Computed values

With r2SCAN with HSE06 band edges, we obtain for a titanium-on-calcium antisite defect in Ca2TiO4 (Pnma, orthorhombic) (site 4a at 0 0 0, in the growth that favours it most) (remark: further charges may be stable) a formation energy in the +2 charge state with the Fermi level at the valence band maximum of -6.28 eV, a formation energy in the +1 charge state with the Fermi level at the valence band maximum of -3.25 eV, a formation energy in the 0 charge state with the Fermi level at the valence band maximum of 1.28 eV, a formation energy in the -1 charge state with the Fermi level at the valence band maximum of 6.94 eV and a formation energy in the -2 charge state with the Fermi level at the valence band maximum of 13.42 eV.
With r2SCAN with HSE06 band edges, we obtain for an oxygen vacancy defect in BaGeSi3O9 (P-6c2, hexagonal) (site 6k at 0.41 0.26 0.25, in the growth that favours it most) (remark: further charges may be stable) a formation energy in the +1 charge state with the Fermi level at the valence band maximum of 0.59 eV and a formation energy in the 0 charge state with the Fermi level at the valence band maximum of 3.14 eV.
Calculations on interstitial hydrogen in Ge3F8 (P21/c, monoclinic) (in the growth that favours it most) with r2SCAN+rVV10 with HSE06 band edges yield a formation energy in the +1 charge state with the Fermi level at the valence band maximum of -1.55 eV and a formation energy in the -1 charge state with the Fermi level at the valence band maximum of 4.86 eV.
Calculations on a palladium-on-lithium antisite defect in Li2PdO2 (Immm, orthorhombic) (in the growth that favours it most) with r2SCAN with HSE06 band edges yield a formation energy in the +1 charge state with the Fermi level at the valence band maximum of 0.16 eV, a formation energy in the 0 charge state with the Fermi level at the valence band maximum of 1.54 eV and a formation energy in the -1 charge state with the Fermi level at the valence band maximum of 3.77 eV.
Calculations on a europium-on-bismuth substitution in BiSb7Te12 (C2/m, monoclinic) (in the growth that favours it most) with r2SCAN+rVV10 with HSE06 band edges (remark: further charges may be stable) yield a formation energy in the -1 charge state with the Fermi level at the valence band maximum of 0.39 eV and a formation energy in the -2 charge state with the Fermi level at the valence band maximum of 0.98 eV.
Calculations on O on S's site in La2S3 (Pnma) (site 4c at 0.01 0.25 0.39, in the growth that favours it most) with r2SCAN+rVV10 with HSE06 band edges yield a formation energy in the +2 charge state with the Fermi level at the valence band maximum of 1.89 eV, a formation energy in the +1 charge state with the Fermi level at the valence band maximum of 1.10 eV and a formation energy in the 0 charge state with the Fermi level at the valence band maximum of 1.36 eV.
Calculations on P on Se's site in InSe3 (P1) (site 1a at 0.98 0.73 0.35, in the growth that favours it most) with r2SCAN+rVV10 with HSE06 band edges (remark: further charges may be stable) yield a formation energy in the +1 charge state with the Fermi level at the valence band maximum of 0.51 eV and a formation energy in the -1 charge state with the Fermi level at the valence band maximum of 1.32 eV.
Calculations on a selenium-on-sulfur substitution in gudmundite (FeSbS) (in the growth that favours it most) with r2SCAN with HSE06 band edges yield a formation energy in the 0 charge state with the Fermi level at the valence band maximum of 0.15 eV.